First-principles data

Within r²SCAN+rVV10, C₁₃H₁₄AgClN₂O₄S₂ [P1̄] is found to have a Pugh ratio (K/G) of 2.72, a longitudinal sound velocity of 3.13 km s⁻¹, a transverse speed of sound of 1.56 km s⁻¹, a vm of 1.75 km s⁻¹, a Debye temperature θD of 238 K and a glass limit of κ_lat of 0.73 W/(m K). Ba3Ca [Pm-3m] was studied in HSE06, where its calculated band gap equals 0.00 eV. Within r²SCAN+U, ZnCoF5 [C2/c] is found to have a distance to the convex hull of 33 meV/atom and a D_calc of 4.29 g/cm3. Within r²SCAN+D3(BJ), NiO₂ [P6₃mc] ((0001) plane strained biaxially by -1.5%) is found to have an atomic volume of 9.6 A^3/atom.